Calculated properties

Q: What does r2SCAN+U+rVV10 give for TlPb2MnCl8 (thallium lead manganese chloride) (space group No. 10)?
A: The Bader partial charge averaged over Tl sites is 1.05 e, the Bader partial charge averaged over Pb sites is 1.35 e, the Bader partial charge averaged over Mn sites is 1.48 e and the Bader partial charge averaged over Cl sites is -0.65 e.